{"formula": "FePS", "sg": "Pmn2_1", "case": "T/K = 300", "xc": "r2SCAN", "remark": "metallic, and in good metals electrons carry most of the heat; the lattice part leaves out scattering by electrons, so may be too high", "lattice thermal conductivity (a) [W/(m K)]": 40, "lattice thermal conductivity (b) [W/(m K)]": 48, "lattice thermal conductivity (c) [W/(m K)]": 44}